Simulation summary

r²SCAN run on tetragonal HfF4 [P42/m, no. 84] finished: elastic constant (C11) = 266 GPa, elastic constant (C12) = 46.8 GPa, elastic constant (C13) = 18.0 GPa, elastic constant (C33) = 329 GPa, elastic constant (C44) = 27.7 GPa, elastic constant (C66) = 76.2 GPa
r²SCAN+rVV10 run on monoclinic RhCoTe4 [P2/m, no. 10] finished: elastic constant (C11) = 53.8 GPa, elastic constant (C12) = 32.7 GPa, elastic constant (C13) = 34.0 GPa, elastic constant (C22) = 122 GPa, elastic constant (C23) = 59.3 GPa, elastic constant (C33) = 124 GPa
r²SCAN+U run on monoclinic NiAg3F6 [P21/c, no. 14] finished: elastic constant (C11) = 95.9 GPa, elastic constant (C12) = 79.6 GPa, elastic constant (C13) = 64.7 GPa, elastic constant (C22) = 111 GPa, elastic constant (C23) = 62.0 GPa, elastic constant (C33) = 90.7 GPa
r²SCAN run on orthorhombic UPt3Rb2S6 [Fmmm, no. 69] finished: elastic constant (C11) = 70.2 GPa, elastic constant (C12) = 11.5 GPa, elastic constant (C13) = 40.2 GPa, elastic constant (C22) = 27.9 GPa, elastic constant (C23) = 12.1 GPa, elastic constant (C33) = 73.4 GPa
r²SCAN run on tetragonal Al4Ag3MgBa2 [P-4m2, no. 115] finished: elastic constant (C11) = 82.5 GPa, elastic constant (C12) = 24.7 GPa, elastic constant (C13) = 44.8 GPa, elastic constant (C33) = 61.9 GPa, elastic constant (C44) = 30.1 GPa, elastic constant (C66) = 14.3 GPa
r²SCAN+U and HSE06 run on monoclinic CoCuBaF6 [C2, no. 5] finished: elastic constant (C11) = 89.9 GPa, elastic constant (C12) = 44.9 GPa, elastic constant (C13) = 52.1 GPa, elastic constant (C22) = 95.3 GPa, elastic constant (C23) = 47.7 GPa, elastic constant (C33) = 80.8 GPa
r²SCAN run on trigonal GaZnON [P3m1, no. 156] finished: elastic constant (C11) = 267 GPa, elastic constant (C12) = 133 GPa, elastic constant (C13) = 97.0 GPa, elastic constant (C33) = 234 GPa, elastic constant (C44) = 59.0 GPa, elastic constant (C14) = -1.1 GPa
r²SCAN+U run on trigonal Co2CaBa3O8 [P-3m1, no. 164] finished: elastic constant (C11) = 119 GPa, elastic constant (C12) = 55.5 GPa, elastic constant (C13) = 49.2 GPa, elastic constant (C33) = 183 GPa, elastic constant (C44) = 31.4 GPa, elastic constant (C14) = -14.1 GPa
r²SCAN run on tetragonal Al3GaAu4La2 [P-4m2, no. 115] finished: elastic constant (C11) = 164 GPa, elastic constant (C12) = 54.8 GPa, elastic constant (C13) = 86.0 GPa, elastic constant (C33) = 146 GPa, elastic constant (C44) = 47.4 GPa, elastic constant (C66) = 29.5 GPa
r²SCAN run on monoclinic Pt2Ca3P4 [C2/m, no. 12] finished: elastic constant (C44) = 52.4 GPa, elastic constant (C55) = 71.0 GPa, elastic constant (C66) = 44.9 GPa, elastic constant (C15) = -21.5 GPa, elastic constant (C25) = -25.7 GPa, elastic constant (C35) = -33.0 GPa
r²SCAN+rVV10 run on monoclinic SnHgAg2Te3S [Cm, no. 8] finished: elastic constant (C46) = -0.2 GPa
r²SCAN+U run on Sr4Mo3O10 [Immm] finished: elastic constant (C44) = 66.5 GPa, elastic constant (C55) = 65.4 GPa, elastic constant (C66) = 64.1 GPa